First-principles data

CdSe (P3121) by rMS-RPBEl -> unit cell volume 157.6 Å³, number of atoms in the cell 6
fcc elemental iron by EAM (force field) -> unit cell volume (4 atoms) 47.77 Å³